{"compound": "ABW-type AlRbSiO4", "system": "silicon on the aluminum site (SiAl), in the growth environment that most promotes this defect", "method": "r2SCAN with HSE06 band edges", "remark": "further charges may be stable", "formation energy in the +1 charge state with the Fermi level at the valence band maximum [eV]": -4.44, "formation energy in the -1 charge state with the Fermi level at the valence band maximum [eV]": 7.77}
{"compound": "ScY3O4Br4", "space_group": "No. 38", "method": "r2SCAN+rVV10", "effective mass of electrons in the layer plane [m₀]": 4.0, "density of states effective mass for electrons [m₀]": 4.4, "NC (300 K) [cm⁻³]": 2.3e+20, "energy of the next conduction band above the lowest one [eV]": 0.43, "effective mass of a hole (m*h) [m₀]": 1.7, "in-plane hole mass [m₀]": 2.4}
{"compound": "V2LuK3O8", "space_group": "No. 164", "system": "electrons", "method": "HSE06+SOC", "maximum power factor divided by relaxation time at 300 K [×10¹⁰ W/(m K² s)]": 9.3, "maximum power factor divided by relaxation time at 600 K [×10¹⁰ W/(m K² s)]": 22, "maximum power factor divided by relaxation time at 900 K [×10¹⁰ W/(m K² s)]": 28}
{"compound": "SnMg4S4Te", "space_group": "No. 160", "system": "using the Cd4SnS4Te cell parameters", "method": "optB86b-vdW", "calculated Eg [eV]": 0.94}
{"compound": "Ca4AgIn", "space_group": "P21/m", "method": "DFT (r2SCAN)", "Ca–Ag nearest-neighbor distance [angstrom]": 2.99, "Ca–In nearest-neighbor distance [angstrom]": 3.16}
{"compound": "HoP5", "space_group": "No. 11", "method": "r2SCAN shifted to the HSE06 gap", "c-axis refractive index at 589 nm": 3.49, "b-axis refractive index at 589 nm": 3.79, "index of refraction for 589 nm light polarized perpendicular to the bc-plane": 3.93}
{"compound": "kesterite SnZnCuAgSe4", "method": "r2SCAN+rVV10", "Pugh ratio (K/G)": 3.11, "speed of longitudinal sound waves [km s⁻¹]": 3.93, "S-wave velocity VS [km s⁻¹]": 1.86, "average elastic wave velocity vm [km s⁻¹]": 2.10, "Debye temperature [K]": 216, "minimum lattice thermal conductivity [W/m-K]": 0.51}
{"compound": "AlIn2N3", "space_group": "No. 36", "method": "DFT (r2SCAN)", "remark": "signs depend on the cell's orientation", "nonlinear optical coefficient d33 [pm/V]": 5.37, "nonlinear optical coefficient d31 [pm/V]": -2.31, "nonlinear optical coefficient d32 [pm/V]": 1.72}
{"compound": "Al8YLa3", "space_group": "No. 160", "method": "DFT (r2SCAN)", "CIE L*": 82, "CIE 1976 a* coordinate": -3, "b* value": 2, "C*": 3}
{"compound": "a-Nb32Ni18W50", "method": "DFT (r2SCAN)", "remark": "a learned potential made the glass; some cells are partly ordered", "harmonic specific heat at 500 K [J/g·K]": 0.185, "harmonic specific heat at 600 K [J/g·K]": 0.186}
{"compound": "C14H22Cl4N2NiO10", "space_group": "No. 2", "method": "r2SCAN+rVV10", "abs(CQ) for Ni [MHz]": 12.3, "highest ν_NQR(Ni) [MHz]": 6.53}
{"compound": "VCa2O4", "space_group": "No. 139", "method": "TASK", "calculated Eg [eV]": 0.00}
{"compound": "BiK3As6Se12", "space_group": "No. 147", "system": "neutral selenium vacancy defect (VSe) (4-fold site), 44-atom host supercell", "method": "DFT (r2SCAN)", "mean radial displacement of the defect's first coordination shell (positive outward) [angstrom]": -0.194, "largest atomic shift in the host crystal [angstrom]": 0.509}
{"compound": "Ca2SrPo3", "space_group": "No. 71", "method": "r2SCAN+rVV10", "energy above the ground-state hull [meV/atom]": 9, "E_coh per atom [eV/atom]": 3.95, "density [g/cm3]": 6.10, "heat of formation with spin-orbit effects included [eV/atom]": -1.555}
{"compound": "MnBi4S7", "space_group": "No. 12", "method": "DFT (r2SCAN)", "manganese electric field gradient (Vzz) [×10²¹ V/m²]": -5.58, "manganese electric field gradient (EFG) asymmetry parameter": 0.13, "abs(CQ) for Mn [MHz]": 44.6, "highest ν_NQR(Mn) [MHz]": 13.3}
{"compound": "Hf3TiN4", "space_group": "P4/mmm", "system": "neutral Hf vacancy (site 2 of 2), 32-atom cell, from the pure elements", "method": "DFT (r2SCAN)", "defect formation energy [eV]": 1.85}